Simulation summary

Compound, Symmetry, Theory, v_L (polycrystal) [km s⁻¹], Transverse elastic wave velocity in the polycrystal [km s⁻¹], Elastic Debye temperature θ_D [K]
Ti3Cu, "Pm-3n, no. 223", EAM (force field), 5.010, 2.249, 296.9
K2SCl6, "Fm-3m, no. 225", PET-MAD-S 1.6+D3(BJ) (machine-learned potential), 4.054, 2.446, 276.7
Be4FeGe, "F-43m, no. 216", DFT-PBEsol, 7.301, 4.213, 677.4